compound	space group	functional	result	experimental value
Al1 B2	P6/mmm	PET-OMAD-S (machine-learned potential)	single-crystal elastic constant C44 26.81 GPa; max. Γ phonon freq. (computed cell) 952.2 1/cm; νH 0.262	-
ScInN2	R3m	PET-OMAD-S (machine-learned potential)	single-crystal elastic constant C44 35.07 GPa; νH 0.349; longitudinal wave velocity of the polycrystalline aggregate 6.128 km s⁻¹; vt (polycrystal) 2.949 km s⁻¹; Debye temperature from elastic wave velocities 401.8 K	-
Li1 Mg1 Pt1 Sn1	F-43m	PBEsol	single-crystal elastic constant C44 76.35 GPa; νH 0.298; longitudinal wave velocity of the polycrystalline aggregate 4.275 km s⁻¹; vt (polycrystal) 2.293 km s⁻¹; Debye temperature from elastic wave velocities 299.5 K	-
C2 Ta1 Ti1 V1	R3m	PET-OMAD-S (machine-learned potential)	single-crystal elastic constant C44 95.05 GPa; νH 0.263; longitudinal wave velocity of the polycrystalline aggregate 6.388 km s⁻¹; vt (polycrystal) 3.623 km s⁻¹; Debye temperature from elastic wave velocities 533.6 K	-
Ge1 N1 Na1 O1	R3m	MACE-MPA-0 (machine-learned potential)	single-crystal elastic constant C44 3.04 GPa; νH 0.325	-
chalcopyrite AgGaS2	-	PET-OMAD-S (machine-learned potential)	single-crystal elastic constant C44 23.86 GPa; νH 0.365; longitudinal wave velocity of the polycrystalline aggregate 4.469 km s⁻¹; vt (polycrystal) 2.062 km s⁻¹; Debye temperature from elastic wave velocities 250.9 K	C44 24.1 GPa (tetragonal, single crystal, 298 K), Poisson's ratio 0.37, Debye temperature 255 K (T → 0 K)
Hf1 Mo1 N1	P3m1	PET-OMAD-S (machine-learned potential)	single-crystal elastic constant C44 67.91 GPa; νH 0.323; longitudinal wave velocity of the polycrystalline aggregate 5.427 km s⁻¹; vt (polycrystal) 2.775 km s⁻¹; Debye temperature from elastic wave velocities 390.1 K	-
zinc-blende InP	-	LDA	single-crystal elastic constant C44 45.60 GPa; νH 0.294; empirically estimated Vickers hardness 5.121 GPa; longitudinal wave velocity of the polycrystalline aggregate 4.882 km s⁻¹; vt (polycrystal) 2.637 km s⁻¹; Debye temperature from elastic wave velocities 300.4 K	C44 46 GPa (cubic ZnS structure), Poisson's ratio 0.36, microindentation hardness 4.1 GPa, longitudinal speed of sound 5.13 km/s, transverse speed of sound 3.1 km/s, Debye temperature 420 K (cubic, 300 K)